At the r2SCAN+rVV10 level, the (100) surface of K3GdBr6 (space group C2) shows a ΔE$_{ads}$(CO) with the XC functional of this run of -0.277 eV.
At the r²SCAN level, the (101) surface of Y2MoO6 (space group P212121) shows a ΔE$_{ads}$(CO) with the XC functional of this run of -0.53 eV.